DFT results

collapsed tetragonal As₂CaFe₂ by DFT (PBEsol) → volume of the unit cell 158.0 Å³, number of atoms in the cell 10
HfHo₃Na₃S₈ in R-3m, #166 by DFT (r2SCAN) → unit-cell volume (hexagonal axes) 1049 Å³, number of formula units Z 3
CrGeO₄ in I4₁md, #109 by hybrid DFT (HSE06) → conventional cell volume 222.5 Å³, number of formula units Z 4
CsI₃Rb₂ in P-3m1, #164 by rSCAN → unit cell volume 321.5 Å³, number of formula units Z 1
Cu₂Ti₂Zn in I4/mmm, #139 by DFT (r2SCAN) → unit cell volume (Z = 2) 140.9 Å³, volume per atom 14.09 Å³
N₃Sc₂Y in P-3m1, #164 by DFT-LDA → unit cell volume (Z = 1) 71.50 Å³, volume per atom 11.92 Å³
Zr5Bi3 in P63/mcm by DFT (r2SCAN) → unit-cell volume 383.5 Å³, number of formula units Z 2, volume per atom 23.97 Å³
CuO₆Y₃ in P2/m, #10 by MS-PBEl → conventional cell volume 129.5 Å³, number of formula units Z 1
C₂GeNb₂Sn in I-4m2, #119 by hybrid DFT (HSE06) → cell volume V 208.6 Å³, number of atoms in the cell 12
PtZr₃ in Pm-3n, #223 by DFT (r2SCAN) → unit cell volume (8 atoms) 161.1 Å³, volume per atom 20.14 Å³
Ag₂S₂Sr in P-3m1, #164 by DFT (r2SCAN) → unit cell volume (5 atoms) 111.5 Å³
AgAu3Ga2 in C2/c by DFT (r2SCAN) → volume of the conventional unit cell (24 atoms) 429.1 Å³
BiCs₄N₄Sb₃ in Cm, #8 by DFT (r2SCAN) → volume of the conventional unit cell 893.0 Å³, number of atoms in the cell 24
N₂WZn in P6₃/mmc, #194 by hybrid DFT (HSE06) → unit cell volume (8 atoms) 78.09 Å³, volume per atom 9.761 Å³
CMoNTi in R-3m, #166 by PET-OMAD-S (machine-learned potential) → conventional cell volume (hexagonal axes) 235.8 Å³, number of atoms in the cell 24
Br₅IRa₃ in Imm2, #44 by r2SCAN+rVV10 → unit-cell volume 753.3 Å³, number of atoms in the cell 18, volume per atom 41.85 Å³
HfO₄V in Pmn2₁, #31 by PET-OMat-S (machine-learned potential) → unit cell volume 155.4 Å³, number of atoms in the cell 12, volume per atom 12.95 Å³
O₃SrTc in P6₃/mmc, #194 by DFT (r2SCAN) → volume of the conventional unit cell (Z = 4) 257.2 Å³
AgNbO₄Rb₂ in I-4, #82 by DFT (r2SCAN) → conventional cell volume 311.4 Å³, number of formula units Z 2
BaO₆SnSrTi in F-43m, #216 by rigid-ion Morse (force field) → cell volume V 523.2 Å³, number of atoms in the cell 40, volume per atom 13.08 Å³
CuGa₂LiTe₄ in I-4, #82 by HSE06+D3 → conventional cell volume 431.2 Å³, number of atoms in the cell 16
fluorite-type PtSn₂ by DFT (r2SCAN) → cell volume (12 atoms) 273.2 Å³
Cd₂SSe in Pmmn, #59 by DFT (r2SCAN) → unit cell volume (8 atoms) 172.9 Å³
B₂CaO₄ in P6₃, #173 by DFT (r2SCAN) → conventional cell volume (56 atoms) 500.6 Å³
Ge₄LaTi₂ in I4/mmm, #139 by DFT-LDA → unit cell volume (Z = 2) 247.3 Å³
CdPbSn₂Te₄ in Pmm2, #25 by DFT (PBEsol) → volume of the conventional unit cell 245.3 Å³, number of formula units Z 1, volume per atom 30.66 Å³
Fe₄GaV₃ in R-3m, #166 by DFT (r2SCAN) → volume of the conventional unit cell (hexagonal axes, Z = 3) 301.4 Å³
Se₆Tl₂Zn₃ in R3, #146 by BEEF-vdW → unit cell volume (hexagonal axes) 919.8 Å³, number of atoms in the cell 33, volume per atom 27.87 Å³
TiTaVB6 in R3m by DFT (PBE) → volume of the unit cell (hexagonal axes) 231.7 Å³, number of atoms in the cell 27, volume per atom 8.580 Å³
L21 GaRu₂Ti by DFT-LDA → conventional cell volume (Z = 4) 215.9 Å³
As₅La₆Te in C2/m, #12 by r2SCAN+rVV10 → volume of the conventional unit cell (Z = 2) 721.9 Å³
Hf3Sc5In in Imm2 by hybrid DFT (HSE06) → unit cell volume (18 atoms) 421.6 Å³, volume per atom 23.42 Å³